crystal  symmetry  case  functional  remark  result
WAl₅  R32  +1.2% [1-100] uniaxial strain  PET-MAD-S 1.6 (machine-learned potential)  -  lowest optical phonon at the zone centre (negative if imaginary) 150.3 cm⁻¹
Ba₂CuZn  R3m  at 1.5 gigapascals  HSE  -  lowest optical phonon at the zone centre (negative if imaginary) 40.06 cm⁻¹
Na₂ZnSnCl₆  R3  -  GGA-PBEsol  -  lowest optical phonon at the zone centre (negative if imaginary) 69.07 cm⁻¹
Nb₂RuN  P-6m2  -  HSEsol  -  lowest optical phonon at the zone centre (negative if imaginary) -159.5 cm⁻¹
MgGeP₂  P-4m2  -0.5% [100] uniaxial strain  r²SCAN  -  lowest optical phonon at the zone centre (negative if imaginary) 106.0 cm⁻¹
HfReS₂Se₂  P-3m1  -  r2SCAN+rVV10  doubtful  lowest optical phonon at the zone centre (negative if imaginary) 25.00 cm⁻¹
SrGa₄O₇  C2/c  +1.6% [001] uniaxial strain, lateral dimensions fixed  HSE  -  lowest optical phonon at the zone centre (negative if imaginary) 77.52 cm⁻¹
YZr₂Ni₂  I4/mmm  -  MACE-MPA-0 (machine-learned potential)  doubtful: it relaxed to a cell whose proportions differ from the given one's by over 8%  lowest optical phonon at the zone centre (negative if imaginary) 63.54 cm⁻¹
KNaPH  P3m1  -  HISS  -  lowest optical phonon at the zone centre (negative if imaginary) 77.89 cm⁻¹
ScAlGa  Cmcm  -  GGA-PBEsol  -  lowest optical phonon at the zone centre (negative if imaginary) 108.8 cm⁻¹; electron-phonon coupling constant λ 0.363; electrons' mean free path at 300 K 6.165 nm
V₂Al₃  C2/m  -1% [001] uniaxial strain  r²SCAN  -  lowest optical phonon at the zone centre (negative if imaginary) 203.4 cm⁻¹
LaPtAs  I4₁md  (110) biaxial strain, ε = +3%  SevenNet-0 (machine-learned potential)  -  lowest optical phonon at the zone centre (negative if imaginary) 39.56 cm⁻¹
Sr₂Ir₂GaGe  P4mm  -  GGA-PBEsol  -  lowest optical phonon at the zone centre (negative if imaginary) 98.28 cm⁻¹; resistivity from phonons at 300 K (in the basal plane) 39.54 μΩ cm; resistivity from phonons at 300 K (along c) 28.57 μΩ cm; electron-phonon coupling constant λ 0.286; electrons' mean free path at 300 K 6.364 nm
InY₂Ag  P4/mmm  -  PET-MAD-S 1.6 (machine-learned potential)  -  lowest optical phonon at the zone centre (negative if imaginary) 79.23 cm⁻¹
In4Ga2As3Sb3  P3m1  -1% uniaxial strain along [1-100]  GGA-PBEsol  -  lowest optical phonon at the zone centre (negative if imaginary) 23.42 cm⁻¹
LaSc₂NC₂  P-3m1  fixed LaSc₂NO₂ cell  HSE  -  lowest optical phonon at the zone centre (negative if imaginary) 114.0 cm⁻¹